First-principles data

compound, space group, system, theory, remark, result
ThTe(110) (Pm-3m)/Na2O(110) (Fm-3m), -, -, r²SCAN+rVV10, this method failed a lab check: work of separation, work per unit area to separate the interface into two free surfaces 1.99 J/m^2
tetragonal HgK2Se2, #139, -, Boltzmann equation in the hybrid HSE06, -, "κC/(κP + κC) at room temperature (phonon BTE, HSE06) 6.29 %; highest-to-lowest directional ratio of lattice thermal conductivity κl at room temperature obtained by solving the BTE with HSE06 1.18; phonon thermal conductivity κph in the direction where it is lowest, from the Boltzmann equation with HSE06 at room temperature 1.10 W/(m·K); HSE06-BTE average phonon linewidth normalized by frequency at room temperature 4.75 %; Tr(κph)/3 at room temperature at the HSE06 level 1.23 W/(m·K)"
MgAu3, P63/mmc, -, DFT-r2SCAN, -, Vzz(Mg) -0.22 ×10²¹ V/m²; EFG asymmetry (Mg) 0.00; absolute value of eQV_zz/h at the magnesium nucleus 1.04 MHz; highest pure quadrupole resonance frequency of magnesium 0.312 MHz
orthorhombic Pb2BaF6, #71, -, N12, doubtful, hole effective mass (harmonic mean over directions) 3.229 m0
half-Heusler CoVGe, -, "substitutional phosphorus on the germanium site (P_Ge), 1-in-8 replacement", DFT-PBEsol, doubtful, energy of substitution -0.60 eV
tetragonal CuLiAuPSe4, #82, -, HSEsol, -, hole effective mass (harmonic mean over directions) 0.815 m0
(14-50) rhombohedral ReTm6O12 surface, #148, "outermost layer Tm2O2 (out of Tm6ReO8), subsurface 2 O, Tm4ReO6 (out of Tm6ReO8) and 2 O", DFT-r2SCAN, -, surface energy 1.63 J/m^2
trigonal Bi2Se, #164, -, r²SCAN+D4, -, shear modulus G 18 GPa; modulus of elasticity 46 GPa
Ge5Te6Cl8, P-3, -, r²SCAN+rVV10, -, formation energy from the elements -0.54 eV per atom
cubic Pb4Cs3Cl12, #204, -, r²SCAN+rVV10, -, Re(ε) at 633 nm 3.2; imaginary dielectric function ε2(633 nm) 0.39
FePt2Be, P4/mmm, -, DFT-r2SCAN, -, mean atomic volume 12.6 Å³/atom
tetragonal NbZnAgO4, #82, biaxially strained by +1.5% in the (001) plane, GLLB-SC, -, theoretical band-gap energy 4.40 eV
zircon-type ZrSiO4, -, "interstitial silicon (Si_i), growth conditions giving the lowest defect formation energy", r²SCAN with HSE06 band edges, -, defect formation energy at the valence band maximum (q = -2) 18.23 eV; defect formation energy at the valence band maximum (q = -3) 24.32 eV; defect formation energy at the valence band maximum (q = -4) 30.10 eV
trigonal V2Cr4O9, #165, at T = 300 K, r²SCAN+U, -, phonon frequency below which 50% of the heat is carried for a grain size of 100 nm 137 cm-1; phonon frequency below which 90% of the heat is carried for a grain size of 100 nm 281 cm-1
Ta6CoAl2, P-62m, -, DFT-r2SCAN, -, free-carrier plasma energy without interband screening 3.83 eV; smallest principal value of unscreened ħω_p 2.00 eV; position of the lowest plasmon resonance 20.20 eV; percentage of solar radiation absorbed by an opaque slab 42 %; T_vis of a 10 nm film 19 %; spectral extent of optical hyperbolicity 0.00 eV
tetragonal RhPrSi, #129, -, HISS, -, theoretical band-gap energy 0.00 eV